Simulation summary

Crystal  Symmetry  Case  Functional  Remark  Result
VFeSb(100) on top of CoO(100)  -  -  r²SCAN+rVV10  -  minimum distance across the interface d_min 1.84 Å
orthorhombic CsRbSrCaAs₂  Pmm2, No. 25  -  r²SCAN+D3(BJ)  -  theoretical band gap 1.49 eV
BaPt2Sn2  P21/m  -  r²SCAN  -  5d-projected local density of states at the Fermi level per eV per barium atom 0.42; 5d-projected local density of states at the Fermi level per eV per platinum atom 0.24; 5s-projected local density of states at the Fermi level per eV per tin atom 0.048; 5p-projected local density of states at the Fermi level per eV per tin atom 0.47
orthorhombic BeGeAsP  I2₁2₁2₁, No. 24  n-type carriers  r²SCAN with spin–orbit coupling  The undoped crystal's own electrons and holes change the coefficient by 10 μV/K or more up to 10¹⁸ per cm³ at 900 K, and the second set's often at heavier doping and lower temperature too. Those values hang on the gap, and on giving electrons and holes the same relaxation time. r2SCAN usually makes a gap too narrow. HSE06 gives these bands a gap of 1.32 eV  maximum S²σ/τ at 300 K for abs(S) ≥ 100 μV/K 5.3 ×10¹⁰ W/(m K² s); maximum S²σ/τ at 600 K for abs(S) ≥ 100 μV/K 22 ×10¹⁰ W/(m K² s)